First-principles data

TlGdSeS in R3m by r2SCAN+rVV10 → mean Bader charge (Tl) 0.59 e, mean Bader charge (Gd) 1.88 e, mean Bader charge (Se) -1.19 e, mean Bader charge (S) -1.28 e
1T-cobalt ditelluride by r2SCAN+rVV10 → mean Bader charge (Co) 0.09 e, mean Bader charge (Te) -0.04 e
cubic monocalcium silicate perovskite in Pm-3m by r2SCAN → mean Bader charge (Ca) 1.60 e, mean Bader charge (Si) 3.36 e, mean Bader charge (O) -1.65 e
Ru3WSc2 in Cmmm by r2SCAN → mean Bader charge (Sc) 1.53 e, mean Bader charge (W) 0.63 e, mean Bader charge (Ru) -1.23 e
matlockite-type barium chlorofluoride by r2SCAN → mean Bader charge (Ba) 1.67 e, mean Bader charge (Cl) -0.82 e, mean Bader charge (F) -0.85 e
C6H12F6O8S4Sr in C2/c by r2SCAN+rVV10 → mean Bader charge (Sr) 1.72 e, mean Bader charge (H) 0.10 e, mean Bader charge (C) 0.47 e, mean Bader charge (O) -1.40 e, mean Bader charge (S) 2.38 e, mean Bader charge (F) -0.67 e
BiTlP2Se6 in P21/c by r2SCAN+rVV10 → mean Bader charge (Tl) 0.60 e, mean Bader charge (Bi) 1.20 e, mean Bader charge (P) 0.41 e, mean Bader charge (Se) -0.43 e
Y4Ag3In in R-3m by r2SCAN → mean Bader charge (Y) 1.57 e, mean Bader charge (Ag) -1.58 e, mean Bader charge (In) -1.56 e
PdMo2V3 in P4/mmm by r2SCAN → mean Bader charge (V) 0.78 e, mean Bader charge (Mo) -0.62 e, mean Bader charge (Pd) -1.10 e
Li4CoO4 in P-1 by r2SCAN+U → mean Bader charge (Li) 0.90 e, mean Bader charge (Co) 1.70 e, mean Bader charge (O) -1.32 e
MnSeO3 in P21/c by r2SCAN+U → mean Bader charge (Mn) 1.60 e, mean Bader charge (Se) 2.05 e, mean Bader charge (O) -1.21 e
Ra2PuS6 in P42/nmc by r2SCAN+rVV10 → mean Bader charge (Ra) 1.54 e, mean Bader charge (Pu) 1.95 e, mean Bader charge (S) -0.84 e
RuMg2LiH7 in P63/mmc by r2SCAN → mean Bader charge (Li) 0.90 e, mean Bader charge (Mg) 1.69 e, mean Bader charge (Ru) -0.37 e, mean Bader charge (H) -0.56 e
Zn20Rh2Dy in Fd-3m by r2SCAN → mean Bader charge (Dy) 1.43 e, mean Bader charge (Rh) -0.94 e, mean Bader charge (Zn) 0.02 e
strontium magnesium tetrafluoride in P21 by r2SCAN → mean Bader charge (Sr) 1.74 e, mean Bader charge (Mg) 1.79 e, mean Bader charge (F) -0.88 e
ScPt4 in Imma by r2SCAN → mean Bader charge (Sc) 1.74 e, mean Bader charge (Pt) -0.43 e
telluropalladinite (Pd9Te4) by r2SCAN → mean Bader charge (Pd) -0.12 e, mean Bader charge (Te) 0.28 e
GaCuPtTi in F-43m by r2SCAN → mean Bader charge (Ti) 1.50 e, mean Bader charge (Pt) -1.63 e, mean Bader charge (Cu) -0.19 e, mean Bader charge (Ga) 0.33 e
AlAgLa6 in I4/mmm by r2SCAN → mean Bader charge (La) 0.43 e, mean Bader charge (Ag) -1.25 e, mean Bader charge (Al) -1.33 e
TiCu2Zn in F-43m by r2SCAN → mean Bader charge (Ti) 1.34 e, mean Bader charge (Cu) -0.49 e, mean Bader charge (Zn) -0.35 e
Ca2AuSn in P4/mmm by r2SCAN → mean Bader charge (Ca) 1.37 e, mean Bader charge (Au) -1.30 e, mean Bader charge (Sn) -1.44 e
RuPt8 in I4/mmm by r2SCAN → mean Bader charge (Ru) 0.65 e, mean Bader charge (Pt) -0.08 e
Pt2Sr7Na3 in Cmmm by r2SCAN → mean Bader charge (Na) 0.41 e, mean Bader charge (Sr) 0.73 e, mean Bader charge (Pt) -3.16 e
CsSb4Cl13 in I-4 by r2SCAN+rVV10 → mean Bader charge (Cs) 0.90 e, mean Bader charge (Sb) 1.69 e, mean Bader charge (Cl) -0.59 e